orthorhombic WTe2(001)/cubic BP(110) stack by r²SCAN+rVV10 => shortest nearest-neighbor distance across the interface 3.53 Å, interface dipole barrier -0.60 eV
SiO2(100) (I-42d)/chalcopyrite AgAlTe2(110) stack by r²SCAN+rVV10 => shortest nearest-neighbor distance across the interface 1.68 Å
Fm-3m TaN(100) on P4mm BaTiO3(100) by r²SCAN+rVV10 => shortest nearest-neighbor distance across the interface 2.04 Å, interface dipole barrier -1.27 eV
cubic RbH(110)/cubic MgAl2O4(100) stack, coincidence cell 3 by r²SCAN+rVV10 => shortest nearest-neighbor distance across the interface 1.66 Å